Simulation summary

Task: estimate the PBEsol result for Cr1 N3 Nb1 Ti1 (P-3m1, trigonal) (remark: another spin order may be lower).
Answer: magnetic moment per formula unit 2.07 μB

Q: What does r2SCAN give for B10 Ta4 Zr1 (P6/mmm, hexagonal)?
A: The magnetic moment per formula unit is 0.00 μB.

Q: What does r²SCANh give for Be3 N3 Sc1 (P6_3/mmc, hexagonal)?
A: The magnetic moment per formula unit is 0.00 μB.

Q: What does r²SCAN+rVV10 give for Ag1 Dy2 O4 (Cmce, orthorhombic) (remark: 4f moments left out)?
A: The magnetic moment per formula unit is 0.00 μB.

Task: estimate the MS-B86bl result for O8 Ti3 W1 (Immm, orthorhombic) (remark: another spin order may be lower).
Answer: magnetic moment per formula unit 1.85 μB

Task: estimate the r²SCAN+rVV10 result for Cd3 Mg2 S4 Te1 (I-4m2, tetragonal).
Answer: magnetic moment per formula unit 0.00 μB

Task: estimate the PBEsol result for SrLaFe (Cmcm) (remark: another spin order may be lower).
Answer: magnetic moment per formula unit 0.87 μB

Task: estimate the r2SCAN result for Cd1 Dy2 Te4 (Fd-3m, cubic) (remark: 4f moments left out).
Answer: magnetic moment per formula unit 0.00 μB